{"compound": "tetragonal Al2GaYN4", "space_group": "P-42m", "method": "SevenNet-l3i5 (machine-learned potential)", "volume of the unit cell [Å³]": 103.0, "number of formula units Z": 1, "volume per atom [Å³]": 12.87}
{"compound": "orthorhombic AsSeS", "space_group": "Fdd2", "method": "r2SCAN", "volume of the unit cell (48 atoms) [Å³]": 1324, "volume per atom [Å³]": 27.59}